Computed values

Formula & Symmetry & Case & Theory & Result \\
\hline
Bi2Te3 & R-3m & sheet, 2 layers & PBE+rVV10L & cleaving energy 0.31 J/m2 \\
SrAlSi & #187 & - & GGA-PBEsol & volume per atom 24.1 Å³ per atom \\
Li$_{2}$(NH$_{2}$)Br & #6 & - & HSE06+D3 & calculated band gap E$_{g}$ 4.93 eV \\
Cu$_{2}$Al$_{3}$ & #164 & +2% (0001) biaxial strain & GGA-PBEsol & ρλ product along [001] 15.04 10⁻¹⁶ Ω m²; ΔE vs. the undeformed cell 9.183 meV atom⁻¹; mean in-plane stress (negative in compression) 4.679 GPa \\
Rb$_{2}$BaH$_{4}$ & #122 & ion: H, by: vacancy, directions: 3 & r2SCAN+rVV10 (on a learned potential's structures, which DFT didn't relax again where its forces were small, with any size correction from that potential's own relaxations) & E$_{m}$ (H vacancy, 3D) 0.21 eV \\
NiCr$_{2}$S$_{4}$ & #12 & - & r2SCAN meta-GGA & volume per atom 16.3 Å³ per atom \\
SnP$_{2}$O$_{7}$ & #148 & - & r2SCAN meta-GGA & high-frequency dielectric constant ε$_{∞}$ 2.58 \\
GaAs:Zn ([Zn] = 10^19.7 cm⁻³, growth temperature 550 °C, anion share 0.42) & - & - & VASP (PBEsol with hybrid band edges) & decimal logarithm of the hole number density per cubic centimetre 19.59; acceptor ionization energy 0.0223 eV; μ − μ$_{sat}$ 0.159 eV \\